DFT results

With CAM-B3LYP, we obtain for tetragonal BiAg$_2$SbF$_8$ (space group I4/mmm) a unit cell volume (24 atoms) of 362.1 Å³.